r²SCAN+rVV10 gives a-Ge0.47Te0.27Se0.26 (remark: a learned potential made the glass; its conductivities tend to be high) a κ_min (Cahill-Pohl, 300 K) of 0.32 W m⁻¹ K⁻¹, a Cahill–Pohl κ_min(T → ∞) of 0.33 W m⁻¹ K⁻¹, a longitudinal wave velocity of 2.62 km/s and a transverse sound speed cT of 1.45 km/s.
r²SCAN+rVV10 with HSE06 band edges gives the point defect N_{Te} in BaCa5Te6 (space group C2/m, No. 12) (site 8j at 0.24 0.33 0.74) (remark: further charges may be stable) a charge-state transition level (2+/1+) referenced to the VBM of 0.23 eV, a charge-state transition level (2+/1+) under the CBM of 2.02 eV, a charge-state transition level (1+/1-) referenced to the VBM of 0.46 eV and a charge-state transition level (1+/1-) under the CBM of 1.80 eV.
Experiment gives CSi (F-43m) a band gap of 2.2 eV (β (cubic, diamond-type)). hybrid DFT (HSE06) predicts that 3C-CSi has a calculated VBM–CBM gap of 2.23 eV.
MACE-MPA-0 (machine-learned potential) predicts that InNi9Sb2 (space group P-3m1, No. 164) has a lowest ω_opt(Γ) (< 0 if imaginary) of 89.95 1/cm.